Computed values

We ran r²SCAN on HfTi4Rh [C2/m] and found that its second-order elastic constant C$_{46}$ is 6.4 GPa.

We ran r²SCAN on cubic antiperovskite Mn$_3$InN and found that its second-order elastic constant C$_{11}$ is 185 GPa, its second-order elastic constant C$_{12}$ is 61.3 GPa and its second-order elastic constant C$_{44}$ is 63.3 GPa.

We ran r2SCAN+rVV10 on C$_{24}$H$_{18}$CuN$_2$O$_8$ [P$\bar{1}$, no. 2] and found that its second-order elastic constant C$_{24}$ is 2.9 GPa, its second-order elastic constant C$_{25}$ is 1.4 GPa, its second-order elastic constant C$_{26}$ is 10.5 GPa, its second-order elastic constant C$_{34}$ is 8.9 GPa, its second-order elastic constant C$_{35}$ is 15.9 GPa and its second-order elastic constant C$_{36}$ is 1.6 GPa.

We ran r2SCAN+rVV10 on Y$_4$SbAsTe$_2$ [P2/m, no. 10] and found that its second-order elastic constant C$_{11}$ is 125 GPa, its second-order elastic constant C$_{12}$ is 35.8 GPa, its second-order elastic constant C$_{13}$ is 50.8 GPa, its second-order elastic constant C$_{22}$ is 125 GPa, its second-order elastic constant C$_{23}$ is 49.7 GPa and its second-order elastic constant C$_{33}$ is 105 GPa.

We ran r²SCAN on RbAg$_3$Se$_2$ [C2/m, no. 12] and found that its second-order elastic constant C$_{46}$ is 6.3 GPa.

When C$_8$H$_8$CoN$_4$O$_2$S$_2$ [P2$_1$/c, no. 14] is calculated with r2SCAN+rVV10, the second-order elastic constant C$_{44}$ is 2.3 GPa, the second-order elastic constant C$_{55}$ is 13.9 GPa, the second-order elastic constant C$_{66}$ is 3.5 GPa, the second-order elastic constant C$_{15}$ is 14.4 GPa, the second-order elastic constant C$_{25}$ is -0.3 GPa and the second-order elastic constant C$_{35}$ is 9.7 GPa.

We ran r²SCAN on PrCoAl$_4$ [Pmma, no. 51] and found that its second-order elastic constant C$_{44}$ is 87.4 GPa, its second-order elastic constant C$_{55}$ is 53.3 GPa and its second-order elastic constant C$_{66}$ is 93.5 GPa.

When Zr$_3$InC [Cmcm, no. 63] is calculated with r²SCAN, the second-order elastic constant C$_{11}$ is 252 GPa, the second-order elastic constant C$_{12}$ is 82.8 GPa, the second-order elastic constant C$_{13}$ is 79.4 GPa, the second-order elastic constant C$_{22}$ is 182 GPa, the second-order elastic constant C$_{23}$ is 78.1 GPa and the second-order elastic constant C$_{33}$ is 261 GPa.

When Fe3Co2Pt4 [C2/m] is calculated with r²SCAN, the second-order elastic constant C$_{44}$ is 135 GPa, the second-order elastic constant C$_{55}$ is 63.4 GPa, the second-order elastic constant C$_{66}$ is 112 GPa, the second-order elastic constant C$_{15}$ is 20.1 GPa, the second-order elastic constant C$_{25}$ is 8.1 GPa and the second-order elastic constant C$_{35}$ is -23.5 GPa.

When KNd(SO$_4$)$_2$ [P$\bar{1}$, no. 2] is calculated with r²SCAN, the second-order elastic constant C$_{45}$ is 3.9 GPa, the second-order elastic constant C$_{46}$ is -4.5 GPa and the second-order elastic constant C$_{56}$ is -13.5 GPa.

We ran r²SCAN on K$_3$VO(CO$_3$)(O$_2$)$_2$ [Cm, no. 8] and found that its second-order elastic constant C$_{11}$ is 42.5 GPa, its second-order elastic constant C$_{12}$ is 18.4 GPa, its second-order elastic constant C$_{13}$ is 22.8 GPa, its second-order elastic constant C$_{22}$ is 58.2 GPa, its second-order elastic constant C$_{23}$ is 26.3 GPa and its second-order elastic constant C$_{33}$ is 57.5 GPa.

We ran r2SCAN+rVV10 on C$_5$H$_{14}$Cl$_4$N$_3$Sb [P$\bar{1}$, no. 2] and found that its second-order elastic constant C$_{45}$ is -2.0 GPa, its second-order elastic constant C$_{46}$ is 0.0 GPa and its second-order elastic constant C$_{56}$ is 1.2 GPa.

When ScZr$_5$Al$_2$ [Pbam, no. 55] is calculated with r²SCAN, the second-order elastic constant C$_{11}$ is 176 GPa, the second-order elastic constant C$_{12}$ is 33.9 GPa, the second-order elastic constant C$_{13}$ is 70.4 GPa, the second-order elastic constant C$_{22}$ is 181 GPa, the second-order elastic constant C$_{23}$ is 71.9 GPa and the second-order elastic constant C$_{33}$ is 144 GPa.

We ran r²SCAN on LaCu4In [F-43m] and found that its second-order elastic constant C$_{11}$ is 142 GPa, its second-order elastic constant C$_{12}$ is 79.8 GPa and its second-order elastic constant C$_{44}$ is 47.8 GPa.

When TiTa$_2$W$_2$Mo$_4$ [C2/m, no. 12] is calculated with r²SCAN, the second-order elastic constant C$_{11}$ is 379 GPa, the second-order elastic constant C$_{12}$ is 145 GPa, the second-order elastic constant C$_{13}$ is 205 GPa, the second-order elastic constant C$_{22}$ is 438 GPa, the second-order elastic constant C$_{23}$ is 157 GPa and the second-order elastic constant C$_{33}$ is 366 GPa.

When La$_2$FeSbO$_7$ [Imma, no. 74] is calculated with r2SCAN+U, the second-order elastic constant C$_{44}$ is 82.8 GPa, the second-order elastic constant C$_{55}$ is 92.1 GPa and the second-order elastic constant C$_{66}$ is 75.6 GPa.

When GaGe$_2$Bi [I$\bar{4}$2d, no. 122] is calculated with r2SCAN+rVV10, the second-order elastic constant C$_{11}$ is 84.1 GPa, the second-order elastic constant C$_{12}$ is 40.6 GPa, the second-order elastic constant C$_{13}$ is 40.1 GPa, the second-order elastic constant C$_{33}$ is 86.4 GPa, the second-order elastic constant C$_{44}$ is 39.0 GPa and the second-order elastic constant C$_{66}$ is 38.9 GPa.

When La$_3$Au$_8$Al$_3$ [C2/m, no. 12] is calculated with r²SCAN, the second-order elastic constant C$_{11}$ is 111 GPa, the second-order elastic constant C$_{12}$ is 84.3 GPa, the second-order elastic constant C$_{13}$ is 67.3 GPa, the second-order elastic constant C$_{22}$ is 161 GPa, the second-order elastic constant C$_{23}$ is 80.6 GPa and the second-order elastic constant C$_{33}$ is 151 GPa.

We ran r²SCAN on PdRuO4 [P21/c] and found that its second-order elastic constant C$_{46}$ is -44.0 GPa.

When CuPt-ordered In$_{0.5}$Ga$_{0.5}$Sb is calculated with r2SCAN+rVV10, the second-order elastic constant C$_{11}$ is 88.8 GPa, the second-order elastic constant C$_{12}$ is 30.6 GPa, the second-order elastic constant C$_{13}$ is 27.0 GPa, the second-order elastic constant C$_{33}$ is 99.0 GPa, the second-order elastic constant C$_{44}$ is 24.0 GPa and the second-order elastic constant C$_{14}$ is -7.6 GPa.

We ran r2SCAN+rVV10 on C$_5$H$_{12}$N$_8$O$_8$ [I$\bar{4}$, no. 82] and found that its second-order elastic constant C$_{11}$ is 38.7 GPa, its second-order elastic constant C$_{12}$ is 12.3 GPa, its second-order elastic constant C$_{13}$ is 14.2 GPa, its second-order elastic constant C$_{33}$ is 25.6 GPa, its second-order elastic constant C$_{44}$ is 9.5 GPa and its second-order elastic constant C$_{66}$ is 21.2 GPa.

When Cu$_2$V$_2$O$_7$ [P$\bar{1}$, no. 2] is calculated with r²SCAN, the second-order elastic constant C$_{11}$ is 161 GPa, the second-order elastic constant C$_{12}$ is 68.0 GPa, the second-order elastic constant C$_{13}$ is 70.5 GPa, the second-order elastic constant C$_{22}$ is 102 GPa, the second-order elastic constant C$_{23}$ is 51.9 GPa and the second-order elastic constant C$_{33}$ is 122 GPa.

We ran r2SCAN+U on Mg$_2$Cr$_3$O$_8$ [P$\bar{1}$, no. 2] and found that its second-order elastic constant C$_{44}$ is 70.6 GPa, its second-order elastic constant C$_{55}$ is 91.8 GPa, its second-order elastic constant C$_{66}$ is 58.7 GPa, its second-order elastic constant C$_{14}$ is -13.1 GPa, its second-order elastic constant C$_{15}$ is 10.5 GPa and its second-order elastic constant C$_{16}$ is 1.2 GPa.

We ran r²SCAN on Y6C2Te3S [C2/m] and found that its second-order elastic constant C$_{44}$ is 62.6 GPa, its second-order elastic constant C$_{55}$ is 63.7 GPa, its second-order elastic constant C$_{66}$ is 59.0 GPa, its second-order elastic constant C$_{15}$ is -14.1 GPa, its second-order elastic constant C$_{25}$ is 14.6 GPa and its second-order elastic constant C$_{35}$ is 0.8 GPa.

We ran r2SCAN+rVV10 on Cs$_3$ZnBr$_5$ [I4/mcm, no. 140] and found that its second-order elastic constant C$_{11}$ is 21.7 GPa, its second-order elastic constant C$_{12}$ is 8.2 GPa, its second-order elastic constant C$_{13}$ is 12.0 GPa, its second-order elastic constant C$_{33}$ is 23.5 GPa, its second-order elastic constant C$_{44}$ is 12.3 GPa and its second-order elastic constant C$_{66}$ is 9.1 GPa.

When Sc$_3$NiGe$_3$ [C2/m, no. 12] is calculated with r²SCAN, the second-order elastic constant C$_{11}$ is 198 GPa, the second-order elastic constant C$_{12}$ is 66.4 GPa, the second-order elastic constant C$_{13}$ is 53.8 GPa, the second-order elastic constant C$_{22}$ is 193 GPa, the second-order elastic constant C$_{23}$ is 76.1 GPa and the second-order elastic constant C$_{33}$ is 193 GPa.

When MgV4O4(PO4)4 [P-1] is calculated with r2SCAN+U, the second-order elastic constant C$_{45}$ is -1.1 GPa, the second-order elastic constant C$_{46}$ is -9.7 GPa and the second-order elastic constant C$_{56}$ is -4.7 GPa.

When La$_2$Pd$_9$Bi [P4/mmm, no. 123] is calculated with r²SCAN, the second-order elastic constant C$_{11}$ is 180 GPa, the second-order elastic constant C$_{12}$ is 93.6 GPa, the second-order elastic constant C$_{13}$ is 101 GPa, the second-order elastic constant C$_{33}$ is 175 GPa, the second-order elastic constant C$_{44}$ is 52.1 GPa and the second-order elastic constant C$_{66}$ is 44.0 GPa.

When CaMg$_4$S$_5$ [C2/m, no. 12] is calculated with r²SCAN, the second-order elastic constant C$_{44}$ is 51.6 GPa, the second-order elastic constant C$_{55}$ is 52.6 GPa, the second-order elastic constant C$_{66}$ is 49.6 GPa, the second-order elastic constant C$_{15}$ is -0.5 GPa, the second-order elastic constant C$_{25}$ is 0.2 GPa and the second-order elastic constant C$_{35}$ is -0.8 GPa.

We ran r2SCAN+rVV10 on C$_8$H$_{20}$N$_{14}$Ni [P$\bar{1}$, no. 2] and found that its second-order elastic constant C$_{44}$ is 9.3 GPa, its second-order elastic constant C$_{55}$ is 12.2 GPa, its second-order elastic constant C$_{66}$ is 23.6 GPa, its second-order elastic constant C$_{14}$ is 3.2 GPa, its second-order elastic constant C$_{15}$ is -5.9 GPa and its second-order elastic constant C$_{16}$ is -15.7 GPa.

We ran r²SCAN on Er$_3$CoSi$_3$ [C2/m, no. 12] and found that its second-order elastic constant C$_{11}$ is 200 GPa, its second-order elastic constant C$_{12}$ is 64.1 GPa, its second-order elastic constant C$_{13}$ is 45.3 GPa, its second-order elastic constant C$_{22}$ is 198 GPa, its second-order elastic constant C$_{23}$ is 57.1 GPa and its second-order elastic constant C$_{33}$ is 201 GPa.

When C$_{18}$H$_{10}$F$_{12}$I$_2$N$_2$ [P$\bar{1}$, no. 2] is calculated with r2SCAN+rVV10, the second-order elastic constant C$_{24}$ is 10.6 GPa, the second-order elastic constant C$_{25}$ is -4.7 GPa, the second-order elastic constant C$_{26}$ is -7.9 GPa, the second-order elastic constant C$_{34}$ is 2.8 GPa, the second-order elastic constant C$_{35}$ is -4.6 GPa and the second-order elastic constant C$_{36}$ is -6.7 GPa.